Computed values

Formula; Space group; Method; Result
Cs3AcSc2Te6; C2/m, no. 12; r2SCAN+rVV10; "occupied Ac 5f band center relative to the valence band maximum -2.57 eV; number of 5s electrons per tellurium atom in filled states 1.8; occupied Te 5s band center relative to the valence band maximum -10.11 eV; number of 5p electrons per tellurium atom in filled states 4.8; occupied Te 5p band center relative to the valence band maximum -1.59 eV"
ZnIn2CrCl6; Cm, no. 8; r2SCAN+U+rVV10; "occupied Cr 3d band center relative to the valence band maximum -1.70 eV; number of 3p electrons per chlorine atom in filled states 5.5; occupied Cl 3p band center relative to the valence band maximum -3.43 eV"
AgGaTeSe; Cc; r2SCAN+rVV10; "occupied Te 5s band center relative to the valence band maximum -11.29 eV; number of 5p electrons per tellurium atom in filled states 4.4; occupied Te 5p band center relative to the valence band maximum -2.65 eV; number of 4p electrons per selenium atom in filled states 4.6; occupied Se 4p band center relative to the valence band maximum -3.25 eV"
K3CmBr6; P21/c, no. 14; r2SCAN+rVV10; occupied Br 4p band center relative to the valence band maximum -1.16 eV